{"formula": "YScMg₂Au₄", "sg": "R3̄m", "xc": "r2SCAN", "bulk modulus [GPa]": 97}
{"formula": "Cd2GeAs4", "sg": "Pnma", "xc": "HSE06+SOC", "Seebeck coefficient S (undoped, DOS scattering, 600 K) [uV/K]": -437, "Seebeck coefficient S (undoped, DOS scattering, 900 K) [uV/K]": -257}
{"formula": "Yb₃SiO", "sg": "Pnma", "xc": "r2SCAN", "resistivity–mean free path product along the worst axis [×10⁻¹⁶ Ω m²]": 126}
{"formula": "BiIn₇Sb₂Te₆", "sg": "C2", "xc": "r2SCAN", "shear modulus μ [GPa]": 15, "Young's modulus E [GPa]": 37}
{"formula": "BaTb2ZnO5", "sg": "Pnma", "xc": "r2SCAN", "Ba 5p orbital occupancy per atom": 5.9, "Ba 5p-band center vs. VBM (occupied states) [eV]": -11.42, "Tb 5d orbital occupancy per atom": 1.3, "Tb 5d-band center vs. VBM (occupied states) [eV]": -2.83, "Zn 3d orbital occupancy per atom": 9.9, "Zn 3d-band center vs. VBM (occupied states) [eV]": -5.11}
{"formula": "MgAl₂O₄ spinel", "expt.": "formation enthalpy = -552.8 kcal/mol (spinel, 298 K)", "xc": "PBE0", "formation energy from the elements [eV per atom]": -3.12}
{"formula": "Ba3Ti4O9", "sg": "C2", "xc": "HSE06", "largest unsigned sphere-projected magnetic moment among titanium sites [μB]": 0.65}
{"formula": "Ti2FePd", "sg": "P4/mmm", "xc": "r2SCAN+SOC", "μ_orb of Ti (spins ∥ c) [μB]": -0.010, "orbital moment of Ti for a-axis magnetisation [μB]": -0.006}
{"formula": "SmMoO₄Cl", "sg": "C2/m", "xc": "r2SCAN", "nearest-neighbour Mo–O distance [Å]": 1.74, "nearest-neighbour Sm–O distance [Å]": 2.36, "nearest-neighbour Sm–Cl distance [Å]": 2.76}
{"formula": "RhNi₃Al₄", "sg": "Im3̄m", "xc": "LDA", "lowest optical-branch frequency at the BZ center (negative for an imaginary mode) [1/cm]": 112.7}
{"formula": "Na₃AuSe₂", "sg": "R3̄c", "xc": "r2SCAN", "formation energy from the elements [eV per atom]": -1.03}
{"formula": "La₂CoTi₃O₁₀", "sg": "I4̄m2", "xc": "r2SCAN+U and HSE06", "maximum squared thickness-shear coupling factor [%]": 0.0, "maximum e_31,f [C m⁻²]": 0.10, "highest figure of merit for piezoelectric energy harvesting [GPa]": 0.04}
{"formula": "CoIrAsO₆", "sg": "P3̄1c", "xc": "r2SCAN+U", "As 4p orbital occupancy per atom": 1.1, "normalized first moment of the occupied As 4p projected density of states about E_F [eV]": -7.00, "O 2p orbital occupancy per atom": 4.9, "normalized first moment of the occupied O 2p projected density of states about E_F [eV]": -4.42}
{"formula": "Sc₄GeAs₂Se", "sg": "P2/m", "xc": "r2SCAN", "shear modulus μ [GPa]": 55.2, "Young's modulus E [GPa]": 137, "Poisson's ratio ν": 0.24, "volumetric mass density [g/cc]": 4.84, "bulk modulus −V(∂P/∂V) [GPa]": 87.3, "elastic anisotropy (universal index)": 0.52}
{"formula": "YZr2N3", "sg": "P-3m1", "xc": "r2SCAN", "formation energy from the elements [eV per atom]": -1.96}
{"formula": "Sn₂TaNbTe₄", "sg": "P6̄m2", "xc": "r2SCAN+rVV10", "Sn-site V_zz [×10²¹ V/m²]": 9.89, "η_Q(Sn)": 0.00, "Ta-site V_zz [×10²¹ V/m²]": -14.3, "η_Q(Ta)": 0.00, "absolute value of eQV_zz/h at the tantalum nucleus [MHz]": 1093, "highest NQR transition frequency for Ta [MHz]": 234}
{"formula": "LiSmGe", "sg": "P6̄2m", "xc": "HSE06", "n_i at 300 K [per cm³]": 1e+19, "n_i at 600 K [per cm³]": 3.4e+19, "n_i at 900 K [per cm³]": 7.5e+19}
{"formula": "Sn₃P₄", "sg": "P4̄3m", "xc": "r2SCAN", "bulk modulus [GPa]": 47}
{"formula": "K2PtPaO6", "sg": "Fm-3m", "xc": "r2SCAN", "interband part of Im ε(ω) at a photon energy of 3 eV": 0.47, "interband part of Im ε(ω) at a photon energy of 5 eV": 6.2}
{"formula": "BaCuAs", "sg": "P6₃/mmc", "xc": "r2SCAN+rVV10", "phonon band center [1/cm]": 119, "Debye temperature from the mean phonon frequency [K]": 229, "maximum phonon gap width Δω_max [1/cm]": 19, "zero-point vibrational energy (ZPVE) [meV atom⁻¹]": 22.2, "mass-specific isochoric heat capacity at 298 K [kJ/(kg K)]": 0.263}
{"formula": "SrAg₂Al₂", "sg": "P4/nmm", "xc": "r2SCAN", "remark": "metallic, and in good metals electrons carry most of the heat", "K/μ": 2.69, "longitudinal sound velocity v_L [km/s]": 4.19, "transverse sound velocity [km/s]": 2.09, "v_m [km/s]": 2.34, "Debye temperature (Θ_D) [K]": 249, "amorphous limit of the lattice thermal conductivity [W/(m·K)]": 0.59}
{"formula": "NbTe₄I", "sg": "P2₁/c", "xc": "r2SCAN+rVV10", "Nb 4d orbital occupancy per atom": 4.4, "Te 5s orbital occupancy per atom": 1.9, "Te 5s-band center vs. VBM (occupied states) [eV]": -10.85, "Te 5p orbital occupancy per atom": 4.0, "Te 5p-band center vs. VBM (occupied states) [eV]": -2.61, "I 5p orbital occupancy per atom": 5.4}
{"formula": "body-centered orthorhombic BeH₂", "xc": "r2SCAN", "bulk modulus [GPa]": 27}
{"formula": "cubic ZnSe(100)/stannite-type Ag₂ZnSnS₄(001)", "xc": "r2SCAN+rVV10", "work per unit area to separate the interface into two free surfaces [J m⁻²]": 1.08, "shortest interatomic distance across the interface [Å]": 2.44, "dipole-induced potential shift at the interface [eV]": 1.05}